Task: estimate the r²SCAN+rVV10 result for a CdSe(100) [F-43m]/Ba3P4(110) [Fdd2] stack.
Answer: work of separation per unit area 1.14 J/m^2, d_min (film–substrate) 2.56 Å and interfacial dipole 2.67 eV

Q: What does r²SCAN+rVV10 give for an Ir4Si5(001) [P21/m]/HfB2(10-11) [P6/mmm] stack?
A: The work of separation per unit area is 3.46 J/m^2, the d_min (film–substrate) is 1.97 Å and the contact potential difference (CPD) is 0.69 eV.

Q: What does r²SCAN+rVV10 give for an YNiSb(110) [F-43m]/SrS(100) [Fm-3m] stack?
A: The work of separation per unit area is 0.83 J/m^2, the d_min (film–substrate) is 2.82 Å and the interfacial dipole is 0.96 eV.

Q: What does r²SCAN+rVV10 give for a PdCoO2(01-12) [R-3m]/ScF3(110) [Pm-3m] stack (remark: this method failed a lab check: work of separation)?
A: The work of separation per unit area is 0.76 J/m^2.

Task: estimate the r²SCAN+rVV10 result for P42/mmc PtS(112) on R3m KNO3(11-20).
Answer: work of separation per unit area 0.589 J/m^2, d_min (film–substrate) 2.18 Å and interfacial dipole 1.84 eV

Task: estimate the r²SCAN+rVV10 result for a ZnSiAs2(101) [I-42d]/LiZnP(110) [F-43m] stack.
Answer: work of separation per unit area 0.730 J/m^2, d_min (film–substrate) 2.32 Å and interfacial dipole 0.643 eV

Q: What does r²SCAN+rVV10 give for a V2O5(001) [P21/m]/Ba3Nb2O8(0001) [R-3m] stack?
A: The work of separation per unit area is 0.344 J/m^2, the d_min (film–substrate) is 2.88 Å and the interfacial dipole is 2.67 eV.

Q: What does r²SCAN+rVV10 give for Amm2 KNbO3(100) on Fm-3m Mg2Sn(111), fit 2?
A: The work of separation per unit area is 0.667 J/m^2, the d_min (film–substrate) is 1.91 Å and the interfacial dipole is -1.29 eV.

Task: estimate the r²SCAN+rVV10 result for a CdTe(110) [F-43m]/BaSnO3(110) [Pm-3m] stack, coincidence cell 2.
Answer: work of separation per unit area 0.600 J/m^2, d_min (film–substrate) 2.06 Å and interfacial dipole -0.470 eV

Task: estimate the r²SCAN+rVV10 result for 2L As.
Answer: separation energy per unit area 0.211 J/m^2, shear stiffness 10.1 GPa/nm and vertical separation Δz from the lower layer's top atom to the upper layer's bottom atom 3.37 Å

Task: estimate the r²SCAN+rVV10 result for P-31c Ti6O(10-10) on Fm-3m K2S(111), fit 2 (remark: this method failed a lab check: work of separation).
Answer: work of separation per unit area 1.03 J/m^2

Q: What does r²SCAN+rVV10 give for a CaO(100) [Fm-3m]/BaTiO3(110) [P4mm] stack?
A: The work of separation per unit area is 0.685 J/m^2, the d_min (film–substrate) is 2.28 Å and the interfacial dipole is -0.500 eV.

Task: estimate the r²SCAN+rVV10 result for Fddd TiSi2(010) on Fm-3m PbSe(110) (remark: this method failed a lab check: work of separation).
Answer: work of separation per unit area 1.10 J/m^2

Task: estimate the r²SCAN+rVV10 result for a TaB2(10-11) [P6/mmm]/LuPd(110) [Pm-3m] stack.
Answer: work of separation per unit area 2.82 J/m^2, d_min (film–substrate) 2.29 Å and contact potential difference (CPD) 0.93 eV

Q: What does r²SCAN+rVV10 give for an Ag(111) [Fm-3m]/Lu(0001) [P63/mmc] stack?
A: The work of separation per unit area is 2.74 J/m^2, the d_min (film–substrate) is 2.74 Å and the contact potential difference (CPD) is 0.900 eV.

Q: What does r²SCAN+rVV10 give for a Sr3BiN(110) [Pm-3m]/InSb(110) [F-43m] stack?
A: The work of separation per unit area is 0.67 J/m^2, the d_min (film–substrate) is 2.13 Å and the interfacial dipole is -2.55 eV.

Task: estimate the r²SCAN+rVV10 result for P-3m1 Co2AlSi2(0001) on P63/m Nb3Se4(10-10).
Answer: work of separation per unit area 1.59 J/m^2, d_min (film–substrate) 2.51 Å and contact potential difference (CPD) 1.59 eV

Task: estimate the r²SCAN+rVV10 result for a Ge2Sb2Te5(0001) [P-3m1]/CaMg2N2(0001) [P-3m1] stack.
Answer: work of separation per unit area 0.500 J/m^2, d_min (film–substrate) 3.03 Å and interfacial dipole 0.816 eV

Q: What does r²SCAN+rVV10 give for an Au(111) [Fm-3m]/Bi2TeO6(111) [Cmce] stack (remark: this method failed a lab check: work of separation)?
A: The work of separation per unit area is 0.641 J/m^2.

Q: What does r²SCAN+rVV10 give for Pm-3n V3Ge(110) on F-43m LiZnN(110) (remark: this method failed a lab check: work of separation)?
A: The work of separation per unit area is 3.91 J/m^2.

Q: What does r²SCAN+rVV10 give for CuAu(101) on B-ended MoB2(0001) (rhombohedral MoB2 structure)?
A: The interface separation energy is 2.55 J/m^2, the work of adhesion (capped at twice the metal surface energy) is 2.55 J/m^2 and the metal–substrate distance is 2.11 Å.

Q: What does r²SCAN+rVV10 give for Bi(0001) on X1 oxyorthosilicate-structured La2SiO5(100) (remark: this method failed a lab check: a work of adhesion's change between two substrates)?
A: The interface separation energy is 0.430 J/m^2, the work of adhesion (capped at twice the metal surface energy) is 0.425 J/m^2 and the wetting angle θ is 68.5 degrees.

Q: What does r²SCAN+rVV10 give for a MoO2(100) [P42/mnm]/CaZrO3(001) [Pnma] stack (remark: this method failed a lab check: work of separation)?
A: The work of separation per unit area is 1.24 J/m^2.

Q: What does r²SCAN+rVV10 give for Fm-3m RbI(100) on I4/mmm Ba2ZrO4(001)?
A: The work of separation per unit area is 0.27 J/m^2, the d_min (film–substrate) is 2.92 Å and the interfacial dipole is 0.52 eV.